First-principles data

Fe4 Ir1 (R$\bar{3}$m, no. 166)
functional: r²SCAN+rVV10
net magnetic moment μ: 2.42 μ_B/atom

TbMn2 (Cmcm)
functional: DFT (r2SCAN)
remark: 4f moments left out
volume dependence of the magnetic moment, ∂ln m/∂ln V: 0.72
bulk modulus: 53.6 GPa

Cd2Y6Ga3Si (I4mm)
functional: SevenNet-l3i5 (machine-learned potential)
C44: 26.03 GPa
Hill-averaged Poisson ratio: 0.392
polycrystalline longitudinal sound velocity: 3.777 km s⁻¹
polycrystalline shear wave velocity: 1.590 km s⁻¹
Debye temperature from elastic constants: 186.1 K

Ge3 La1 Ti1 (P6$_3$/mmc, no. 194), conduction-band electrons
functional: r²SCAN + spin-orbit coupling
remark: The undoped crystal's own electrons and holes change the coefficient by 10 μV/K or more up to 10²¹ per cm³ at 300 K, up to 10²¹ at 600 K and up to 10²¹ at 900 K, and the second set's often at heavier doping and lower temperature too. Those values hang on the overlap, and on giving electrons and holes the same relaxation time. HSE06 gives these bands no gap
peak thermoelectric power factor per relaxation time at 300 K: 2.1 ×10¹⁰ W/(m K² s)
peak thermoelectric power factor per relaxation time at 600 K: 4.0 ×10¹⁰ W/(m K² s)
peak thermoelectric power factor per relaxation time at 900 K: 5.3 ×10¹⁰ W/(m K² s)

RhGeTe (Pbca), I on Te's site
functional: r²SCAN with HSE06 band edges
remark: further charges may be stable
charge-state transition level (+1/0) referenced to the VBM: 0.65 eV
charge-state transition level (+1/0) under the CBM: 0.01 eV

B1 neodymium monotelluride
functional: r²SCAN+rVV10
ΔE$_f$: -1.69 eV/atom
measured: formation enthalpy = -72 kcal/mol (298 K)

Al1 Ni4 Pt1 (C2/m, no. 12)
functional: DFT (r2SCAN)
orbital-resolved DOS at E$_F$ for Ni 3d (eV⁻¹ per Ni atom): 1.07
orbital-resolved DOS at E$_F$ for Pt 5d (eV⁻¹ per Pt atom): 0.47
orbital-resolved DOS at E$_F$ for Al 3p (eV⁻¹ per Al atom): 0.19

Pd5 Zn1 Zr6 (P$\bar{1}$, no. 2)
functional: DFT (r2SCAN)
number of electrons in occupied 4d states per Zr atom: 3.0
occupied Zr 4d band center relative to the Fermi level: -2.11 eV
number of electrons in occupied 4d states per Pd atom: 9.2
occupied Pd 4d band center relative to the Fermi level: -3.79 eV
number of electrons in occupied 3d states per Zn atom: 9.9
occupied Zn 3d band center relative to the Fermi level: -7.31 eV

Al3 Co2 Pt1 Zr3 (P$\bar{6}$2m, no. 189)
functional: DFT (r2SCAN)
volume-specific absorption cross-section σ$_{abs}$/V of a small sphere in H₂O (400–700 nm): 12 μm²/μm³
volume-specific absorption cross-section σ$_{abs}$/V of a small sphere in H₂O (700–1350 nm): 2.8 μm²/μm³

Dy1 Ge2 Pd2 (I4/mmm, no. 139)
functional: DFT (r2SCAN)
resistivity ρ$_a$ at T = 300 K: 32 μΩ·cm
resistivity ρ$_c$ at T = 300 K: 12 μΩ·cm

In1 S1 Sb1 (Cm, no. 8), at 300 K
functional: r²SCAN+rVV10
wavenumber below which modes carry 50% of the heat in a polycrystal with 100 nm grains: 45 cm-1
wavenumber below which modes carry 90% of the heat in a polycrystal with 100 nm grains: 85 cm-1

Nb5 Sb4 (I4/m, no. 87)
functional: DFT (r2SCAN)
average imaginary part of the interband relative permittivity (800–2500 nm): 35

Ba4 Ga4 Se12 Sn1 (P$\bar{4}$2$_1$c, no. 114)
functional: DFT (r2SCAN)
electronic dielectric permittivity ε$_{el}$ (r2SCAN meta-GGA): 6.00

Rh1 S8 Sn4 (R$\bar{3}$m, no. 166)
functional: DFT (r2SCAN)
ρλ figure of merit along the worst transport axis: 42.6 ×10⁻¹⁶ Ω m²
current spin polarization: 42 %

Pd3 Rb2 Se4 (Fddd, no. 70)
functional: r²SCAN+rVV10
shear modulus of elasticity: 11 GPa
E: 29 GPa

Pb2GeSn (Pmm2), at 4.5 GPa
functional: MACE-MPA-0 (machine-learned potential)
remark: doubtful: it relaxed to a cell whose proportions differ from the given one's by over 8%; without LO-TO splitting
top zone-centre optical mode: 222 cm-1

Ge1 Li1 Sb1 Te3 (P2$_1$/m, no. 11)
functional: hybrid DFT (HSE06)
net magnetic moment μ: 0.00 μ_B/atom

Ag1 K2 Sb1 (Cmcm, no. 63), substitutional carbon impurity at the antimony site (C$_\text{Sb}$)
functional: r²SCAN+rVV10 with HSE06 band edges
0–0 transition energy for hole capture starting from charge state -1: 1.36 eV
lattice relaxation energy for hole capture by the -1 charge state: 0.16 eV
PL peak position for radiative hole capture by the -1 charge state: 1.20 eV
full width at half maximum of the emission band at 300 K for hole capture at charge -1: 0.21 eV

Rb6O2Se (C2/m)
functional: hybrid DFT (HSE06)
calculated energy gap: 1.44 eV

Mg$_3$P$_2$ (magnesium phosphide) (C2/m, no. 12)
functional: DFT-LDA
calculated min. direct gap: 1.662 eV
measured: Mg3P2 (Ia-3): band gap = 1.6 eV (approximate value)

Al2 Hf3 Zr1 (P$\bar{3}$m1, no. 164)
functional: MACE-MPA-0 (machine-learned potential)
C44: 68.91 GPa
Hill-averaged Poisson ratio: 0.275
polycrystalline longitudinal sound velocity: 4.616 km s⁻¹
polycrystalline shear wave velocity: 2.570 km s⁻¹
Debye temperature from elastic constants: 314.3 K

(110)-oriented xenotime-type scandium arsenate surface, 2 O termination above ScAs, from the bulk band edges
functional: hybrid DFT (HSE06)
surface electron affinity (EA): 3.44 eV

rock salt scandium monoselenide (Fm$\bar{3}$m, no. 225)
functional: DFT (r2SCAN)
scattering efficiency of the strongest Raman line: 0 ×10⁻⁹ per cm per sr
Raman scattering efficiency dS/dΩ summed over all modes: 0 ×10⁻⁹ per cm per sr

As1 K1 O4 Rb2 (I$\bar{4}$2m, no. 121)
functional: DFT (r2SCAN)
energy above the convex hull: 86 meV/atom
E$_{coh}$: 3.85 eV/atom
density ρ: 3.52 g cm⁻³